First-principles data

Calculations on CaMgSn5 (Cmmm) with r2SCAN yield a calcium 3d density of states at the Fermi energy per eV per calcium atom of 0.33, a tin 5s density of states at the Fermi energy per eV per tin atom of 0.080 and a tin 5p density of states at the Fermi energy per eV per tin atom of 0.43.

Calculations on PdVTe<sub>6</sub> (P-1) with r²SCAN+rVV10 yield a palladium 4d density of states at the Fermi energy per eV per palladium atom of 0.21, a vanadium 3d density of states at the Fermi energy per eV per vanadium atom of 0.73, a tellurium 5s density of states at the Fermi energy per eV per tellurium atom of 0.019 and a tellurium 5p density of states at the Fermi energy per eV per tellurium atom of 0.35.

Calculations on CaLa<sub>2</sub>Cu<sub>3</sub> (P4/mmm) with r2SCAN yield a calcium 3d density of states at the Fermi energy per eV per calcium atom of 0.46, a lanthanum 5d density of states at the Fermi energy per eV per lanthanum atom of 1.13, a lanthanum 4f density of states at the Fermi energy per eV per lanthanum atom of 0.13 and a copper 3d density of states at the Fermi energy per eV per copper atom of 0.12.

With r2SCAN, we obtain for Mn<sub>3</sub>Zn (P4/mmm) a manganese 3d density of states at the Fermi energy per eV per manganese atom of 0.50 and a zinc 3d density of states at the Fermi energy per eV per zinc atom of 0.010.

Calculations on Ba<sub>2</sub>AuAl<sub>6</sub>Si<sub>4</sub> (R-3m) with r2SCAN yield a barium 5d density of states at the Fermi energy per eV per barium atom of 0.16, a gold 5d density of states at the Fermi energy per eV per gold atom of 0.031, an aluminum 3p density of states at the Fermi energy per eV per aluminum atom of 0.11 and a silicon 3p density of states at the Fermi energy per eV per silicon atom of 0.20.

Calculations on Ca<sub>3</sub>AgGa<sub>2</sub> (Cmmm) with r2SCAN yield a calcium 3d density of states at the Fermi energy per eV per calcium atom of 0.41, a silver 4d density of states at the Fermi energy per eV per silver atom of 0.029, a gallium 4s density of states at the Fermi energy per eV per gallium atom of 0.036 and a gallium 4p density of states at the Fermi energy per eV per gallium atom of 0.62.

With r2SCAN, we obtain for ScRuP (Pnma) a scandium 3d density of states at the Fermi energy per eV per scandium atom of 0.38, a ruthenium 4d density of states at the Fermi energy per eV per ruthenium atom of 0.42 and a phosphorus 3p density of states at the Fermi energy per eV per phosphorus atom of 0.13.

With r2SCAN, we obtain for Co3Ru (I4/mmm) a cobalt 3d density of states at the Fermi energy per eV per cobalt atom of 0.65 and a ruthenium 4d density of states at the Fermi energy per eV per ruthenium atom of 0.70.

With r2SCAN, we obtain for LaPt<sub>2</sub>Al<sub>5</sub> (Immm) a lanthanum 5d density of states at the Fermi energy per eV per lanthanum atom of 0.39, a lanthanum 4f density of states at the Fermi energy per eV per lanthanum atom of 0.10, a platinum 5d density of states at the Fermi energy per eV per platinum atom of 0.14 and an aluminum 3p density of states at the Fermi energy per eV per aluminum atom of 0.20.

Calculations on SrPdGa<sub>6</sub> (P4/mmm) with r2SCAN yield a strontium 4d density of states at the Fermi energy per eV per strontium atom of 0.24, a palladium 4d density of states at the Fermi energy per eV per palladium atom of 0.12, a gallium 4s density of states at the Fermi energy per eV per gallium atom of 0.050 and a gallium 4p density of states at the Fermi energy per eV per gallium atom of 0.22.

Calculations on Sc<sub>4</sub>PdGe<sub>3</sub> (Pmm2) with r2SCAN yield a scandium 3d density of states at the Fermi energy per eV per scandium atom of 0.77, a palladium 4d density of states at the Fermi energy per eV per palladium atom of 0.15, a germanium 4s density of states at the Fermi energy per eV per germanium atom of 0.008 and a germanium 4p density of states at the Fermi energy per eV per germanium atom of 0.34.

Calculations on Ni6CuAl3 (P21/m) with r2SCAN yield a nickel 3d density of states at the Fermi energy per eV per nickel atom of 0.63, a copper 3d density of states at the Fermi energy per eV per copper atom of 0.15 and an aluminum 3p density of states at the Fermi energy per eV per aluminum atom of 0.23.

Calculations on Mg<sub>2</sub>Ru<sub>12</sub>P<sub>7</sub> (P-6) with r2SCAN yield a ruthenium 4d density of states at the Fermi energy per eV per ruthenium atom of 0.57 and a phosphorus 3p density of states at the Fermi energy per eV per phosphorus atom of 0.081.

Calculations on La<sub>3</sub>Rh<sub>2</sub>Zn<sub>4</sub> (C2/m) with r2SCAN yield a lanthanum 5d density of states at the Fermi energy per eV per lanthanum atom of 0.96, a lanthanum 4f density of states at the Fermi energy per eV per lanthanum atom of 0.11, a rhodium 4d density of states at the Fermi energy per eV per rhodium atom of 0.33 and a zinc 3d density of states at the Fermi energy per eV per zinc atom of 0.009.

Calculations on Ca<sub>2</sub>IrAl<sub>3</sub> (P6<sub>3</sub>/mmc) with r2SCAN yield a calcium 3d density of states at the Fermi energy per eV per calcium atom of 0.31, an iridium 5d density of states at the Fermi energy per eV per iridium atom of 0.47 and an aluminum 3p density of states at the Fermi energy per eV per aluminum atom of 0.45.

Calculations on Ni<sub>5</sub>Ge<sub>2</sub> (C2/c) with r2SCAN yield a nickel 3d density of states at the Fermi energy per eV per nickel atom of 0.72, a germanium 4s density of states at the Fermi energy per eV per germanium atom of 0.065 and a germanium 4p density of states at the Fermi energy per eV per germanium atom of 0.26.